First-principles data

Q: What does r2SCAN+rVV10 give for Cs<sub>2</sub>LiMnS<sub>4</sub> (Fddd, #70)?
A: The hole mass (along c) is 6.6 m_e, the hole mass (along a) is 8.6 m_e and the hole mass (along b) is 14 m_e.

Q: What does r2SCAN+rVV10 give for C<sub>14</sub>H<sub>20</sub>O<sub>2</sub> (P2<sub>1</sub>/c, #14)?
A: The hole mass (along a) is 0.94 m_e.

Q: What does DFT (r2SCAN) give for YNbON<sub>2</sub> (P1, #1)?
A: The hole mass (at 2° from a) is 0.89 m_e, the hole mass (along c) is 1.6 m_e and the hole mass (at 2° from the normal to the ac plane) is 9.7 m_e.

Task: estimate the DFT (r2SCAN) result for GaAlN2 (Pmc21).
Answer: hole mass (along c) 1.3 m_e, hole mass (along a) 1.8 m_e and hole mass (along b) 2.7 m_e

Task: estimate the r2SCAN+U+rVV10 result for TlMnCl<sub>4</sub> (Cccm, #66).
Answer: hole mass (along c) 0.90 m_e, hole mass (along a) 3.2 m_e and hole mass (along b) 39 m_e

Q: What does DFT (r2SCAN) give for Y<sub>6</sub>AmO<sub>12</sub> (R-3, #148)?
A: The hole mass (in the ab plane) is 18 m_e and the hole mass (along c) is 4.5 m_e.

Q: What does r2SCAN+rVV10 give for Rb<sub>3</sub>K<sub>4</sub>O<sub>2</sub>I<sub>3</sub> (Immm, #71)?
A: The hole mass (along b) is 0.54 m_e and the hole mass (along a) is 9.5 m_e.

Task: estimate the DFT (r2SCAN) result for tetragonal Sr<sub>2</sub>MgWO<sub>6</sub>.
Answer: hole mass (in the ab plane) 3.2 m_e and hole mass (along c) 1.4 m_e

Q: What does r2SCAN+U give for CrTa<sub>2</sub>O<sub>6</sub> (P-1, #2)?
A: The hole mass (at 20° from [1−10]) is 1.3 m_e, the hole mass (at 16° from [110]) is 3.0 m_e and the hole mass (normal to the ab plane) is 30 m_e.

Task: estimate the r2SCAN+U result for KFeAs2O7 (P-1).
Answer: hole mass (at 11° from the normal to the ac plane) 14 m_e, hole mass (at 17° from the normal to the ab plane) 16 m_e and hole mass (at 16° from a) 35 m_e

Task: estimate the r2SCAN+rVV10 result for C2H2Cl2N2PbS2 (P212121).
Answer: hole mass (along b) 1.3 m_e, hole mass (along a) 4.6 m_e and hole mass (along c) 21 m_e

Q: What does DFT (r2SCAN) give for O₆PdPtSr₂ (R3̄, No. 148)?
A: The hole mass (in the ab plane) is 2.5 m_e and the hole mass (along c) is 2.4 m_e.